Calculated properties

With G0W0+BSE, we obtain for ScSeF (C2/m) (+2.25% biaxial strain in the (001) plane) a binding energy Eb of the lowest-energy direct exciton of 0.362 eV and a real part of the complex refractive index at 589 nm with excitonic effects of 2.537.
With HSE06+BSE, we obtain for monoclinic Al2 Ge1 O8 Sc2 (C2/m) a binding energy Eb of the lowest-energy direct exciton of 0.792 eV, an E_opt (first bright exciton) of 5.075 eV and a real part of the complex refractive index at 589 nm with excitonic effects of 1.968.
Calculations on PN9 (R-3) with HSE06+BSE yield a binding energy Eb of the lowest-energy direct exciton of 2.460 eV and an E_opt (first bright exciton) of 3.342 eV.
Calculations on C2F4 (P21/c) with HSE06+BSE yield a binding energy Eb of the lowest-energy direct exciton of 4.019 eV and an E_opt (first bright exciton) of 4.167 eV.
Calculations on triclinic Ag1 Br1 Cl3 Ga1 (P1) (+2% strain along the [100] axis, no transverse cell relaxation) with HSE06+BSE yield a binding energy Eb of the lowest-energy direct exciton of 1.284 eV, an E_opt (first bright exciton) of 3.458 eV and a real part of the complex refractive index at 589 nm with excitonic effects of 1.850.
Calculations on triclinic C2H6N10O2 (P-1) ((001) in-plane biaxial strain of +2%, no out-of-plane cell relaxation) with HSE06+BSE yield a binding energy Eb of the lowest-energy direct exciton of 1.745 eV, an E_opt (first bright exciton) of 3.385 eV and a real part of the complex refractive index at 589 nm with excitonic effects of 1.874.
With HSE06+BSE, we obtain for monoclinic O8 P2 Sn1 Sr1 (C2/m) a binding energy Eb of the lowest-energy direct exciton of 1.067 eV and a real part of the complex refractive index at 589 nm with excitonic effects of 1.743.
Calculations on hexagonal La2O3 (P-3m1) (+2.4% shear strain between [0001] and [11-20]) with G0W0+BSE (remark: doubtful) yield a binding energy Eb of the lowest-energy direct exciton of 0.531 eV and a real part of the complex refractive index at 589 nm with excitonic effects of 2.176. In experiments on unstrained La2O3 (P-3m1), the refractive index is 2.03 (at 589 nm, only one index listed).